DFT results

[SevenNet-0 (machine-learned potential)] NaLi2O9 (Imm2) (remark: doubtful: it relaxed to a cell whose proportions differ from the given one's by over 8%): unit cell volume (Z = 2) = 281.6 Å³, volume per atom = 11.73 Å³